Calculated properties

GGA-PBE run on HfZrSi2 (space group Pmc21) finished: conventional cell volume (8 atoms) = 139.6 Å³
HSE06 run on tetragonal TiAu₆Zn (space group P4/mmm) (remark: doubtful: it relaxed to a cell whose proportions differ from the given one's by over 8%) finished: conventional cell volume = 137.6 Å³, number of atoms in the cell = 8, volume per atom = 17.20 Å³
PBEsol+D3(BJ) run on tetragonal B₂PSb (space group I4̄2d) finished: conventional cell volume (16 atoms) = 223.5 Å³
r²SCAN run on BaLaMg2 (space group P4/mmm) finished: conventional cell volume (4 atoms) = 143.0 Å³
HSE06 run on monoclinic Al(CO₃)(OH) (space group Cc) finished: conventional cell volume (28 atoms) = 294.0 Å³
LDA run on rhombohedral Te₂As₂S (space group R3̄m) finished: conventional cell volume (hexagonal axes) = 367.2 Å³, number of formula units Z = 3, volume per atom = 24.48 Å³
r²SCAN run on cubic MgScPtAu (space group F4̄3m) finished: conventional cell volume (Z = 4) = 279.7 Å³, volume per atom = 17.48 Å³
GGA-PBE run on tetragonal MnV₂CSn (space group P4/mmm) finished: conventional cell volume = 66.05 Å³, number of formula units Z = 1
r2SCAN+rVV10 run on trigonal Cd₂Sb₄SiBr₈ (space group P3m1) finished: conventional cell volume (Z = 2) = 993.9 Å³
r2SCAN+rVV10 run on rhombohedral K₂Ca₂YCu₄Sn₄ (space group R3̄m) finished: conventional cell volume (hexagonal axes, Z = 3) = 1088 Å³
PET-MAD-S 1.6 (machine-learned potential) run on monoclinic CuInW₂O₈ (space group C2/c) finished: conventional cell volume = 558.8 Å³, number of formula units Z = 4
r²SCAN run on rhombohedral Cd₄Mg₃S₆Se (space group R3m) finished: conventional cell volume (hexagonal axes) = 1037 Å³, number of formula units Z = 3
r2SCAN+rVV10 run on trigonal Pb₂Bi₂Se₅ (space group P3̄m1) finished: conventional cell volume = 511.2 Å³, number of atoms in the cell = 18, volume per atom = 28.40 Å³
GGA-PBEsol run on tetragonal Nb₄W (space group I4/m) finished: conventional cell volume (Z = 2) = 170.6 Å³
r²SCAN run on rhombohedral GeF₃ (space group R3̄) finished: conventional cell volume (hexagonal axes, 24 atoms) = 325.9 Å³, volume per atom = 13.58 Å³
r2SCAN+rVV10 run on orthorhombic BiIr₂O₇ (space group Imm2) finished: conventional cell volume = 519.6 Å³, number of formula units Z = 4